First-principles data

As2TeSe2 [C2/m], holes by r2SCAN + SOC (remark: The undoped crystal's own electrons and holes change the coefficient by 10 μV/K or more up to 10¹⁸ per cm³ at 600 K and up to 10¹⁹ at 900 K, and the second set's often at heavier doping and lower temperature too. Those values, of which some even have their sign reversed, hang on the gap, and on giving electrons and holes the same relaxation time. r2SCAN usually makes a gap too narrow. HSE06 gives these bands a gap of 0.91 eV) -> (PF/τ)_max (300 K) 12 ×10¹⁰ W/(m K² s), (PF/τ)_max (600 K) 29 ×10¹⁰ W/(m K² s), (PF/τ)_max (900 K) 44 ×10¹⁰ W/(m K² s)
beta-iron disilicide, valence-band holes by r2SCAN + SOC (remark: The undoped crystal's own electrons and holes change the coefficient by 10 μV/K or more up to 10¹⁹ per cm³ at 900 K, and the second set's often at heavier doping and lower temperature too. Those values hang on the gap, and on giving electrons and holes the same relaxation time. HSE06 gives these bands a gap of 1.60 eV) -> (PF/τ)_max (300 K) 10 ×10¹⁰ W/(m K² s), (PF/τ)_max (600 K) 22 ×10¹⁰ W/(m K² s), (PF/τ)_max (900 K) 28 ×10¹⁰ W/(m K² s)
HgO₇P₂Pd [#15], CB electrons by HSE06 + SOC -> (PF/τ)_max (300 K) 9.8 ×10¹⁰ W/(m K² s), (PF/τ)_max (600 K) 18 ×10¹⁰ W/(m K² s), (PF/τ)_max (900 K) 21 ×10¹⁰ W/(m K² s)
alpha-RbN3 [I4/mcm], electrons by r2SCAN + SOC -> (PF/τ)_max (300 K) 8.1 ×10¹⁰ W/(m K² s), (PF/τ)_max (600 K) 28 ×10¹⁰ W/(m K² s), (PF/τ)_max (900 K) 47 ×10¹⁰ W/(m K² s)